Computed values

At the PBEsol+D3 level, BeSiSb2 (space group Amm2) (remark: doubtful: it includes the strain energy of another functional's geometry) shows a total-energy difference E − E(ordered I4̄2d) of 56.06 meV atom⁻¹.